DFT results

compound & space group & case & theory & remark & result & experiment \\
\hline
amorphous Ni70W30 & - & - & DFT (r2SCAN) & a learned potential made the glass; some cells are partly ordered & density 13.1 g/cm3 & - \\
rhombohedral La2 Ni1 Rh3 & R-3m, no. 166 & - & DFT (PBEsol) & - & lowest zone-center optical phonon frequency (negative if imaginary) 74.90 cm^-1; phonon resistivity ρph perpendicular to c at T = 300 K 28.83 μΩ·cm; phonon-limited electrical resistivity ρc at 300 K 33.56 μΩ·cm; electron-phonon coupling strength λ 0.260; mean free path of electrons at 300 K 6.063 nm & - \\
monoclinic Cl4 Cr1 Na2 & P21/c, no. 14 & - & r2SCAN+U & - & hole eff. mass (24° from a) 7.6 m_0; hole effective mass along b 14 m_0; hole mass mh at 4 degrees from [101] 19 m_0 & - \\
EuCuSeF & P4/nmm & - & DFT (r2SCAN) & - & average on-site IFC (Eu) 101 N/m; average on-site IFC (Cu) 35 N/m; average on-site IFC (Se) 100 N/m; average on-site IFC (F) 75 N/m & - \\
monoclinic Ce1 Na2 Sc2 Se6 & C2/m, no. 12 & - & hybrid DFT (HSE06) & - & calculated band-gap energy 1.9 eV & - \\
cubic As1 Ce6 Mg23 & Fm-3m, no. 225 & - & DFT (r2SCAN) & - & unscreened Drude ħω_p 1.98 eV; lowest plasmon energy 10.99 eV; plasmonic quality factor −ε1/ε2 at 633 nm 0.43; solar absorptance at zero transmittance 34 %; fraction of daylight transmitted by a 10-nm-thick film 26 %; absorptive part ε2 of the interband dielectric function averaged from 800 to 2500 nm 54 & - \\
orthorhombic Cr1 Ru5 Ti6 & Immm, no. 71 & - & DFT (r2SCAN) & - & number of electrons in occupied 3d states per Ti atom 2.8; centre of gravity of the occupied Ti 3d states with respect to the Fermi energy -2.40 eV; number of electrons in occupied 3d states per Cr atom 5.1; centre of gravity of the occupied Cr 3d states with respect to the Fermi energy -1.86 eV; number of electrons in occupied 4d states per Ru atom 7.4; centre of gravity of the occupied Ru 4d states with respect to the Fermi energy -2.88 eV & - \\
Ba9Nb10O30 & P-1 & (100) surface, ending in half a plane of O over BaNb2O2 & DFT (r2SCAN) & - & work function Φ 3.5 eV & - \\
monoclinic C14H10Br2CuN4 & P21/c, no. 14 & - & r2SCAN+rVV10 & - & calculated band-gap energy 1.2 eV & - \\
SrO2 & Pnma & (010) surface, ending in SrO2 over SrO2 & DFT (r2SCAN) & - & surface energy γ 0.7 J/m2 & - \\
cubic Ga3 Se4 & P-43m, no. 215 & - & r2SCAN+rVV10 & - & mean Bader charge on gallium atoms 0.95 e; mean Bader charge on selenium atoms -0.71 e & - \\
orthorhombic LVOP & Pnma, no. 62 & - & r2SCAN+U & - & V quadrupolar coupling magnitude 9.04 MHz; highest NQR transition frequency for V 1.93 MHz; main component Vzz of the EFG tensor at P 0.65 ×10²¹ V/m²; phosphorus electric field gradient (EFG) asymmetry parameter 0.27 & - \\
orthorhombic Au1 Cu2 Sc6 & Immm, no. 71 & - & DFT (r2SCAN) & - & maximum ρλ over the transport axes 32.4 ×10⁻¹⁶ Ω m²; current spin polarization -2 % & - \\
tetragonal Bi1 Ge1 I1 O2 & I4mm, no. 107 & - & MACE-MPA-0 (machine-learned potential) & - & lowest zone-center optical phonon frequency (negative if imaginary) -88.81 cm^-1 & - \\
ZnNiP2O7 & P-1 & - & hybrid DFT (HSE06) & - & maximum absolute local magnetic moment on Ni (atomic-sphere integration) 1.74 μ_B & - \\
monoclinic Ag2 Cd1 S2 Se2 Si1 & Pc, no. 7 & - & sX-LDA & doubtful: it includes the strain energy of another functional's geometry & alloy formation enthalpy from the Pmn21 parent compounds Ag2CdSiS4 and Ag2CdSiSe4 0.969 meV/atom & - \\
triclinic Al1 Ge1 Ni3 & P-1, no. 2 & - & DFT (r2SCAN) & - & main component Vzz of the EFG tensor at Al 1.48 ×10²¹ V/m²; aluminum electric field gradient (EFG) asymmetry parameter 0.07; Al quadrupolar coupling magnitude 5.26 MHz; highest NQR transition frequency for Al 1.58 MHz; main component Vzz of the EFG tensor at Ge -4.23 ×10²¹ V/m²; germanium electric field gradient (EFG) asymmetry parameter 0.95 & - \\
monoclinic hafnium pentatelluride & Cm, no. 8 & - & r2SCAN+rVV10 & - & G 15.0 GPa; elastic modulus 36.9 GPa; Poisson coefficient 0.23; density 6.97 g/cm3; bulk modulus 19.9 GPa; universal anisotropy index A^U 3.3 & HfTe5 (Cmcm): density 6.858 g/cm³ (X-ray lattice constants) \\
SrCaMn(PO4)2 & P-1 & - & r2SCAN+U & - & bulk modulus 80 GPa & - \\
Co4B6O13 & I-43m & - & r2SCAN+U & - & bulk modulus 197 GPa & - \\
rhombohedral Ag1 Br1 Sr1 Te1 & R-3m, no. 166 & - & r2SCAN+rVV10 shifted to the HSE06 gap & - & ordinary refractive index at 589 nm 2.55; n (E ∥ c, λ = 589 nm) 2.47 & - \\
orthorhombic Au1 La2 Zn3 & Pmm2, no. 25 & - & DFT (r2SCAN) & - & maximum ρλ over the transport axes 16.5 ×10⁻¹⁶ Ω m² & - \\
tetragonal Nb1 Si2 W1 & P4mm, no. 99 & - & PET-OMAD-S (machine-learned potential) & - & C44 112.6 GPa; Hill-averaged Poisson ratio 0.285; longitudinal wave velocity of the polycrystalline aggregate 5.860 km s⁻¹; transverse wave speed cT in a polycrystalline solid 3.211 km s⁻¹; Debye temperature derived from elastic moduli 435.7 K & - \\
Ag2InGaTe4 & I-4 & Sn on In's site & r2SCAN+rVV10 with HSE06 band edges & - & emission linewidth at 300 K for hole capture by the 0 charge state 0.23 eV & - \\